r2SCAN run on Nb4W2CoAg [R-3m, no. 166] (remark: another spin order may be lower) finished: total magnetic moment = 1.36 μB per formula unit
r2SCAN+D4 run on HgAs2 [C2/m, no. 12] finished: total magnetic moment = 0.00 μB per formula unit
r2SCAN run on Li3CuAl5 [P-3m1, no. 164] finished: total magnetic moment = 0.00 μB per formula unit
r2SCAN+rVV10 run on Pb4TiO6 [Cc] finished: total magnetic moment = 0.00 μB per formula unit
HSE06 run on Ga7Ti8SbO28 [P1, no. 1] finished: total magnetic moment = 0.00 μB per formula unit
PBEsol+SOC run on SmTiGe [I4/mmm] finished: total magnetic moment = 6.61 μB per formula unit
r2SCAN run on Bi2Ir2O7 [Fd-3m, no. 227] finished: total magnetic moment = 0.00 μB per formula unit
r2SCAN run on Ba2La6Sb7 [Fm-3m, no. 225] finished: total magnetic moment = 1.01 μB per formula unit
r2SCANh run on Y4P3 [R-3m, no. 166] finished: total magnetic moment = 0.00 μB per formula unit
optB86b-vdW run on InBO2 [P21] finished: total magnetic moment = 0.00 μB per formula unit
r2SCAN+rVV10 run on K3Au3Br8 [C2/c] finished: total magnetic moment = 0.00 μB per formula unit
r2SCAN run on AgTi2S4 [Fd-3m, no. 227] finished: total magnetic moment = 0.92 μB per formula unit
r2SCAN run on NaLiBeF4 [P-3m1, no. 164] finished: total magnetic moment = 0.00 μB per formula unit
r2SCAN+rVV10 run on MnNi4Si2Ge4 [I-42m, no. 121] (remark: another spin order may be lower) finished: total magnetic moment = 4.38 μB per formula unit
HSE06 run on cubic perovskite SrMnO3 (remark: other calculations of this phase find no net moment) finished: total magnetic moment = 3.0 μB per formula unit
HSE06 run on SnO(SO4) [Pnna] finished: total magnetic moment = 0.00 μB per formula unit
r2SCAN run on RbKNb2N4 [Pbca, no. 61] finished: total magnetic moment = 0.00 μB per formula unit
r2SCAN run on HoRh2Si2 [I4/mmm, no. 139] (remark: 4f moments left out) finished: total magnetic moment = 0.00 μB per formula unit
HSE06 run on Sr3Ga2As4 [C2/c, no. 15] finished: total magnetic moment = 0.00 μB per formula unit
r2SCAN+rVV10 run on Mn2Ga2S5 [P-3m1, no. 164] finished: total magnetic moment = 0.00 μB per formula unit
HSE06 run on Ca2BeWO6 [I4/m] finished: total magnetic moment = 0.00 μB per formula unit
r2SCAN run on Mg6Ti3O5N4 [P-3m1, no. 164] finished: total magnetic moment = 0.00 μB per formula unit
r2SCAN+U run on TaF5 [I4/m, no. 87] finished: total magnetic moment = 0.00 μB per formula unit
r2SCAN+rVV10 run on BaAg3Sb2 [C2/m, no. 12] finished: total magnetic moment = 0.00 μB per formula unit
r2SCAN+rVV10 run on LaCu3Sb2 [P-3m1, no. 164] finished: total magnetic moment = 0.00 μB per formula unit
PBEsol+U+SOC run on Gd2Rh3Al [R-3m, no. 166] (remark: another spin order may be lower) finished: total magnetic moment = 14.15 μB per formula unit
r2SCAN run on Co2VSi [F-43m] (remark: the magnetic order is undecided) finished: total magnetic moment = 1.6 μB per formula unit
r2SCAN run on TlBi2NpO8 [C2/m] finished: total magnetic moment = 0.00 μB per formula unit
r2SCAN run on CsCrO3F [Cc, no. 9] finished: total magnetic moment = 0.00 μB per formula unit
r2SCAN run on Sc3Co7Ni2 [R-3m] finished: total magnetic moment = 9.83 μB per formula unit
r2SCAN+rVV10 run on NiTeSe5 [P21, no. 4] finished: total magnetic moment = 0.1 μB per formula unit
HSE12 run on NpH3 [P-3m1, no. 164] finished: total magnetic moment = 0.00 μB per formula unit